We ran r²SCAN+rVV10 on a dilute solid solution of aluminum in 1T-PtTe2 (remark: it replaces Pt) and found that its dissolution energy at saturation is 0.00 eV and its ΔV on adding the solute is 3.7 Å³ per solute atom. We ran DFT (r2SCAN) on Ca2Ni4InSb3 (P-4m2) and found that its D(E_F) with spin-orbit interaction is 0.55 per eV per atom.